When triclinic Al1 B1 Co1 Cr1 Se6 [P-1] is calculated with r²SCAN+rVV10, the formation energy is -0.48 eV atom⁻¹. When triclinic C12H22N10O8 [P-1] is calculated with r²SCAN+rVV10, the formation energy is -0.22 eV atom⁻¹. When orthorhombic In1 P2 Rb3 [Ibam] is calculated with DFT (PBEsol), the formation energy is -0.36 eV atom⁻¹. When wurtzite-stannite copper cadmium germanium sulfide is calculated with revPBE+D3, the formation energy is -0.39 eV atom⁻¹.